Calculated properties

Within r²SCAN, Pd6Ag5Zn in Cmmm is found to have a Pd 4d orbital occupancy per atom of 9.5, a Pd 4d-band center vs. EF (occupied states) of -2.03 eV, an Ag 4d orbital occupancy per atom of 9.8, an Ag 4d-band center vs. EF (occupied states) of -4.25 eV, a Zn 3d orbital occupancy per atom of 10 and a Zn 3d-band center vs. EF (occupied states) of -6.89 eV.
Within r2SCAN+rVV10, C₁₀H₁₂N₂O₁₁S₂U in P1̄ is found to have a N 2p orbital occupancy per atom of 3.5, an occupied N 2p band center relative to the valence band maximum of -6.31 eV, a H 1s orbital occupancy per atom of 0.6, an occupied H 1s band center relative to the valence band maximum of -6.03 eV, a U 6d orbital occupancy per atom of 1.7 and an occupied U 6d band center relative to the valence band maximum of -3.75 eV.
Within r2SCAN+rVV10, K3LaTh2Te6 in C2/m is found to have a Th 5f orbital occupancy per atom of 0.5, a Th 5f-band center vs. EF (occupied states) of -2.75 eV, a Te 5s orbital occupancy per atom of 1.7, a Te 5s-band center vs. EF (occupied states) of -11.84 eV, a Te 5p orbital occupancy per atom of 4.6 and a Te 5p-band center vs. EF (occupied states) of -3.47 eV.
Within r2SCAN+U+rVV10, VO(SeO₃)·H₂O in P1̄ is found to have an O 2p orbital occupancy per atom of 4.8 and an occupied O 2p band center relative to the valence band maximum of -4.00 eV.
Within r²SCAN, BiLuO₃ in C2/c is found to have a Bi 6p orbital occupancy per atom of 1.4, an occupied Bi 6p band center relative to the valence band maximum of -3.05 eV, an O 2p orbital occupancy per atom of 5.0 and an occupied O 2p band center relative to the valence band maximum of -1.99 eV.
La5RhAg2 in Pnma was studied in r²SCAN, where its Ag 4d orbital occupancy per atom equals 9.7 and its Ag 4d-band center vs. EF (occupied states) equals -5.09 eV.
Co₂Ca₂Ge₂N in C2/m was studied in r²SCAN, where its Co 3d orbital occupancy per atom equals 7.8, its Co 3d-band center vs. EF (occupied states) equals -2.49 eV, its Ge 4s orbital occupancy per atom equals 1.6, its Ge 4s-band center vs. EF (occupied states) equals -8.98 eV, its Ge 4p orbital occupancy per atom equals 3.4 and its Ge 4p-band center vs. EF (occupied states) equals -2.96 eV.
Within r²SCAN, In₂Ti₆Si₂O₄₉P₁₂ in R3̄ is found to have a Si 3p orbital occupancy per atom of 0.9, an occupied Si 3p band center relative to the valence band maximum of -6.51 eV, a P 3p orbital occupancy per atom of 1.0, an occupied P 3p band center relative to the valence band maximum of -5.29 eV, an O 2p orbital occupancy per atom of 5.0 and an occupied O 2p band center relative to the valence band maximum of -3.07 eV.
ZnAu₃Pd₂ in P1̄ was studied in r²SCAN, where its Pd 4d orbital occupancy per atom equals 9.5, its Pd 4d-band center vs. EF (occupied states) equals -2.41 eV, its Au 5d orbital occupancy per atom equals 9.8, its Au 5d-band center vs. EF (occupied states) equals -4.43 eV, its Zn 3d orbital occupancy per atom equals 10 and its Zn 3d-band center vs. EF (occupied states) equals -7.40 eV.
SrAu2Sn2 in C2/m was studied in r²SCAN, where its Au 5d orbital occupancy per atom equals 9.7, its Au 5d-band center vs. EF (occupied states) equals -4.93 eV, its Sn 5s orbital occupancy per atom equals 1.6, its Sn 5s-band center vs. EF (occupied states) equals -7.52 eV, its Sn 5p orbital occupancy per atom equals 3.2 and its Sn 5p-band center vs. EF (occupied states) equals -3.03 eV.
GaBa₆Si₂ in Immm was studied in r²SCAN, where its Si 3p orbital occupancy per atom equals 4.0 and its Si 3p-band center vs. EF (occupied states) equals -1.29 eV.
PdCs₆Sb₂ in R3̄m was studied in r2SCAN+rVV10, where its Cs 5p orbital occupancy per atom equals 5.9, its Cs 5p-band center vs. EF (occupied states) equals -10.63 eV, its Pd 4d orbital occupancy per atom equals 9.6, its Pd 4d-band center vs. EF (occupied states) equals -1.71 eV, its Sb 5s orbital occupancy per atom equals 1.7 and its Sb 5s-band center vs. EF (occupied states) equals -8.06 eV.
Within r²SCAN, InCu₂BS₄ in I4̄ is found to have a Cu 3d orbital occupancy per atom of 9.8, an occupied Cu 3d band center relative to the valence band maximum of -1.76 eV, an In 5s orbital occupancy per atom of 1.0, an occupied In 5s band center relative to the valence band maximum of -7.27 eV, an In 5p orbital occupancy per atom of 1.6 and a B 2p orbital occupancy per atom of 2.3.
VCrFe14 in Cmmm was studied in r²SCAN, where its V 3d orbital occupancy per atom equals 3.9, its V 3d-band center vs. EF (occupied states) equals -2.58 eV, its Cr 3d orbital occupancy per atom equals 5.0, its Cr 3d-band center vs. EF (occupied states) equals -3.16 eV, its Fe 3d orbital occupancy per atom equals 6.8 and its Fe 3d-band center vs. EF (occupied states) equals -2.50 eV.
LaRbTeSe in R3m was studied in r2SCAN+rVV10, where its Rb 4p orbital occupancy per atom equals 6.0, its occupied Rb 4p band center relative to the valence band maximum equals -10.62 eV, its La 5d orbital occupancy per atom equals 1.8, its La 4f orbital occupancy per atom equals 0.2, its occupied La 4f band center relative to the valence band maximum equals -0.82 eV and its Te 5s orbital occupancy per atom equals 1.7.
Within r²SCAN, InCu₄Pd₁₅ in P4/mmm is found to have an In 5p orbital occupancy per atom of 1.9 and an In 5p-band center vs. EF (occupied states) of -3.78 eV.
Ga₄AuSe₇ in Pmn2₁ was studied in r2SCAN+rVV10, where its Au 5d orbital occupancy per atom equals 9.6, its Au 5d-band center vs. EF (occupied states) equals -3.19 eV, its Ga 4s orbital occupancy per atom equals 1.0, its Ga 4s-band center vs. EF (occupied states) equals -7.25 eV, its Ga 4p orbital occupancy per atom equals 1.7 and its Se 4p orbital occupancy per atom equals 4.4.
Within r²SCAN, CrCaTeO₆ in P3̄1c is found to have a Cr 3d orbital occupancy per atom of 3.9, an occupied Cr 3d band center relative to the valence band maximum of -2.80 eV, a Te 5s orbital occupancy per atom of 0.7, an occupied Te 5s band center relative to the valence band maximum of -9.72 eV, a Te 5p orbital occupancy per atom of 1.2 and an occupied Te 5p band center relative to the valence band maximum of -5.92 eV.
Within r2SCAN+rVV10, Bi₂SnCa₂ in P6₃/mmc is found to have a Sn 5s orbital occupancy per atom of 1.7, a Sn 5s-band center vs. EF (occupied states) of -7.06 eV, a Sn 5p orbital occupancy per atom of 2.7, a Bi 6s orbital occupancy per atom of 1.8, a Bi 6s-band center vs. EF (occupied states) of -10.88 eV and a Bi 6p orbital occupancy per atom of 4.2.
CaLaNi4In2 in Pmm2 was studied in r²SCAN, where its La 5d orbital occupancy per atom equals 2.5, its La 5d-band center vs. EF (occupied states) equals -2.51 eV, its La 4f orbital occupancy per atom equals 0.2, its La 4f-band center vs. EF (occupied states) equals -1.64 eV, its Ni 3d orbital occupancy per atom equals 8.9 and its Ni 3d-band center vs. EF (occupied states) equals -1.67 eV.
Within r²SCAN, Al₃Ag₆La₂ in P6̄2m is found to have a La 5d orbital occupancy per atom of 2.3, a La 5d-band center vs. EF (occupied states) of -1.98 eV, a La 4f orbital occupancy per atom of 0.1, a La 4f-band center vs. EF (occupied states) of -1.76 eV, an Ag 4d orbital occupancy per atom of 9.8 and an Ag 4d-band center vs. EF (occupied states) of -5.13 eV.
Mn₃V₃Si₂ in R32 was studied in r²SCAN, where its V 3d orbital occupancy per atom equals 4.0, its V 3d-band center vs. EF (occupied states) equals -2.29 eV, its Mn 3d orbital occupancy per atom equals 6.0, its Mn 3d-band center vs. EF (occupied states) equals -2.44 eV, its Si 3p orbital occupancy per atom equals 3.2 and its Si 3p-band center vs. EF (occupied states) equals -4.28 eV.
Within r2SCAN+rVV10, Gd2GeCl2 in P-3m1 is found to have a Gd 5d orbital occupancy per atom of 1.8, an occupied Gd 5d band center relative to the valence band maximum of -2.75 eV, a Gd 4f orbital occupancy per atom of 7.1, an occupied Gd 4f band center relative to the valence band maximum of -5.38 eV, a Ge 4s orbital occupancy per atom of 1.3 and an occupied Ge 4s band center relative to the valence band maximum of -7.66 eV.
Within r²SCAN, Pt6SnGe in P4/mmm is found to have a Ge 4s orbital occupancy per atom of 1.6, a Ge 4s-band center vs. EF (occupied states) of -9.34 eV, a Ge 4p orbital occupancy per atom of 2.5 and a Ge 4p-band center vs. EF (occupied states) of -5.73 eV.
Within r²SCAN, Ga₉As₈N in P1 is found to have a Ga 4s orbital occupancy per atom of 1.0, an occupied Ga 4s band center relative to the valence band maximum of -7.12 eV, a Ga 4p orbital occupancy per atom of 1.7, an occupied Ga 4p band center relative to the valence band maximum of -4.23 eV, an As 4s orbital occupancy per atom of 1.4 and an occupied As 4s band center relative to the valence band maximum of -11.06 eV.
Au₅Ba₄Ge₃ in Cm was studied in r²SCAN, where its Ba 5p orbital occupancy per atom equals 6.0, its Ba 5p-band center vs. EF (occupied states) equals -13.83 eV, its Au 5d orbital occupancy per atom equals 9.8, its Au 5d-band center vs. EF (occupied states) equals -4.59 eV, its Ge 4s orbital occupancy per atom equals 1.7 and its Ge 4s-band center vs. EF (occupied states) equals -8.20 eV.
Within r²SCAN, Ag₂CaF₈ in C2/c is found to have an Ag 4d orbital occupancy per atom of 8.9, an occupied Ag 4d band center relative to the valence band maximum of -2.96 eV, a F 2p orbital occupancy per atom of 5.6 and an occupied F 2p band center relative to the valence band maximum of -2.11 eV.
Within r²SCAN, PdNi₅SbTe₂ in I4mm is found to have a Sb 5p orbital occupancy per atom of 3.6, a Sb 5p-band center vs. EF (occupied states) of -5.28 eV, a Te 5s orbital occupancy per atom of 1.8, a Te 5s-band center vs. EF (occupied states) of -12.49 eV, a Te 5p orbital occupancy per atom of 4.3 and a Te 5p-band center vs. EF (occupied states) of -4.45 eV.
Sn₄Mg₃Ba₂ in C2/m was studied in r²SCAN, where its Ba 5p orbital occupancy per atom equals 6.0, its Ba 5p-band center vs. EF (occupied states) equals -14.31 eV, its Sn 5s orbital occupancy per atom equals 1.6, its Sn 5s-band center vs. EF (occupied states) equals -7.66 eV, its Sn 5p orbital occupancy per atom equals 3.8 and its Sn 5p-band center vs. EF (occupied states) equals -2.43 eV.
Cs₄HBr₂F in P2/m was studied in r2SCAN+rVV10, where its F 2p orbital occupancy per atom equals 5.9 and its occupied F 2p band center relative to the valence band maximum equals -2.82 eV.
Within r²SCAN, Cs₃YbS₃O₁₂ in Cc is found to have a Cs 5p orbital occupancy per atom of 6.0, an occupied Cs 5p band center relative to the valence band maximum of -5.88 eV, an Yb 5d orbital occupancy per atom of 1.2, an occupied Yb 5d band center relative to the valence band maximum of -4.33 eV, an Yb 4f orbital occupancy per atom of 13 and an occupied Yb 4f band center relative to the valence band maximum of -1.26 eV.
Within r2SCAN+U+rVV10, UCrTl₂Cl₈ in P1̄ is found to have a U 5f orbital occupancy per atom of 2.8, an occupied U 5f band center relative to the valence band maximum of -0.97 eV, a Cl 3p orbital occupancy per atom of 5.4 and an occupied Cl 3p band center relative to the valence band maximum of -3.23 eV.